Calculated properties

| Formula | Symmetry | Theory | Result |
|---|---|---|---|
| TaVO5 | P21/m, #11 | PBE+D3(BJ) | cell volume V 170.1 Å³; number of atoms in the cell 14 |
| Ca2ErTaO6 | Pc, #7 | HSE | volume of the unit cell 259.8 Å³; number of atoms in the cell 20; volume per atom 12.99 Å³ |
| marcasite-type OsSb2 | - | r²SCAN | volume of the unit cell (6 atoms) 130.0 Å³ |
| AuCuGa2Te4 | I-42m, #121 | DFT-LDA | unit-cell volume (Z = 2) 449.8 Å³; volume per atom 28.11 Å³ |
| Hf3Co4Ge4 | Immm, #71 | r²SCAN | unit cell volume 318.7 Å³; number of formula units Z 2 |
| Mg4(BH4)(BO3)2F | C2/c, #15 | r2SCAN+rVV10 | unit cell volume 972.0 Å³; number of atoms in the cell 72 |
| Ni5GaSb3 | P-6m2, #187 | r²SCAN | cell volume 137.9 Å³; number of formula units Z 1 |
| UHg2 | P6/mmm, #191 | HSE | volume of the unit cell (3 atoms) 69.29 Å³ |